Simulation summary

Formula & Symmetry & Functional & Result \\
\hline
PbCl2-type BaBrCl & Pnma, no. 62 & r2SCAN+rVV10 & volume of the unit cell (Z = 4) 369.8 Å³ \\
SnPdNi$_{2}$ & Fm-3m, no. 225 & r2SCAN & volume of the unit cell 219.8 Å³; number of atoms in the cell 16 \\
CrO & Pm-3m, no. 221 & r2SCAN+U & volume of the unit cell (Z = 3) 63.12 Å³; volume per atom 10.52 Å³ \\
PdCo$_{2}$Ti$_{3}$Si$_{3}$ & Amm2, no. 38 & PBEsol & volume of the unit cell 237.7 Å³; number of formula units Z 2 \\
TaKS$_{5}$ & P2$_{1}$/c, no. 14 & r2SCAN & volume of the unit cell (Z = 8) 1339 Å³; volume per atom 23.91 Å³ \\
Al$_{3}$In$_{2}$CuO$_{8}$ & Cm, no. 8 & SevenNet-l3i5 (machine-learned potential) & volume of the unit cell (28 atoms) 318.9 Å³ \\
Ni$_{2}$CuS$_{3}$ & Fdd2, no. 43 & r2SCAN & volume of the unit cell 1593 Å³; number of formula units Z 16 \\
AlAgZr & Amm2, no. 38 & SevenNet-l3i5 (machine-learned potential) & volume of the unit cell 111.3 Å³; number of formula units Z 2 \\
V$_{2}$Ti$_{3}$CN$_{4}$ & R3m, no. 160 & GFN1-xTB (tight binding) & volume of the unit cell (hexagonal axes, Z = 3) 257.0 Å³ \\
HfWS$_{4}$ & P-6m2, no. 187 & r2SCAN+D3(BJ) & volume of the unit cell (6 atoms) 119.2 Å³ \\
ScCuSe2 & P-421m & GAM & volume of the unit cell (8 atoms) 174.2 Å³ \\
Al$_{5}$NiFe & Amm2, no. 38 & r2SCAN & volume of the unit cell 768.3 Å³; number of atoms in the cell 56 \\